First-principles data

LAK predicts that AgGaSe₂ [P-4m2] (remark: doubtful: it includes the strain energy of another functional's geometry) has a relative total energy (I-42d phase taken as zero) of 36.17 meV atom⁻¹.